DFT results

[r2SCAN+U] BaCoV2O8 in P-3, No. 147: unit cell volume (Z = 1) = 162.8 Å³
[PET-OMat-S (machine-learned potential)] PtNiGe2 in P4mm: conventional cell volume (Z = 1) = 59.97 Å³, volume per atom = 14.99 Å³
[vdW-DF2] CaMg2CdO4 in Cmmm, No. 65: cell volume (Z = 2) = 203.7 Å³
[r²SCAN] Mg2Sn2GeO8 in C2: volume of the conventional unit cell (26 atoms) = 304.8 Å³
[HSE] AuAg4 in I4/m, No. 87: unit cell volume (10 atoms) = 176.8 Å³
[GFN1-xTB (tight binding)] ordered AlP0.5As0.5 in P-4m2, No. 115: volume of the unit cell (4 atoms) = 85.79 Å³
[r2SCAN+rVV10] lithium borocarbide in P6_3/mmc, No. 194: volume of the conventional unit cell = 45.30 Å³, number of formula units Z = 2
[r²SCAN] MnScN2 in C2/m, No. 12: unit cell volume = 169.0 Å³, number of atoms in the cell = 16
[r²SCAN] ordered SrPd2As1.5Sb0.5 in P-4m2, No. 115: unit-cell volume (10 atoms) = 208.4 Å³
[HSE06+D3] ThSi2-type barium digermanide: conventional cell volume (Z = 4) = 318.2 Å³, volume per atom = 26.52 Å³
[HISS] PbGe8Si3 in P3m1, No. 156: cell volume V (Z = 1) = 274.8 Å³
[r²SCAN] YZrO3 in C2, No. 5: unit-cell volume = 1106 Å³, number of atoms in the cell = 80
[optB88-vdW] Ge4S2Se5Te in P3m1, No. 156: unit cell volume = 289.5 Å³, number of formula units Z = 1
[r²SCAN] cubic thorium(IV) oxide: cell volume = 175.8 Å³, number of atoms in the cell = 12
[HISS+SOC] ZrIn2Ga in I4/mmm: conventional cell volume = 163.0 Å³, number of atoms in the cell = 8
[MACE-MPA-0+D3(BJ) (machine-learned potential)] Ba2SrHf3O9 in Cmmm: unit cell volume = 432.4 Å³, number of atoms in the cell = 30
[GGA-PBEsol] Y2Te5 in Cmcm, No. 63: cell volume V = 802.2 Å³, number of formula units Z = 4, volume per atom = 28.65 Å³
[HSE] CsCuC2 in P4_2/mmc, No. 131: volume of the conventional unit cell (8 atoms) = 230.1 Å³
[r2SCAN+D3(BJ)] C14H8N2Se3 in Pca2_1, No. 29 (remark: doubtful: the cell isn't fully relaxed): cell volume (Z = 4) = 1298 Å³, volume per atom = 12.02 Å³
[PET-OMat-S (machine-learned potential)] ordered InP0.5As0.5 in Pca2_1, No. 29: unit cell volume = 407.9 Å³, number of atoms in the cell = 16, volume per atom = 25.50 Å³
[MACE-MPA-0 (machine-learned potential)] PbSnTe2 in R-3m, No. 166: unit cell volume (hexagonal axes, 12 atoms) = 409.7 Å³, volume per atom = 34.14 Å³
[MACE-MPA-0+D3(BJ) (machine-learned potential)] La2AsN in Fd-3m, No. 227: cell volume V (Z = 16) = 1462 Å³
[r²SCAN] Ti2TcAl in Fm-3m, No. 225: unit cell volume (Z = 4) = 245.4 Å³
[GGA-PBEsol] Mg2SSe in P4/mmm: unit cell volume (4 atoms) = 75.22 Å³